Formula; Symmetry; Method; Mean S NN distance [Å]; Mean Te NN distance [Å]
monoclinic Nb2Sn2Te3S3Se2; #8; r2SCAN+rVV10; 2.386; 2.803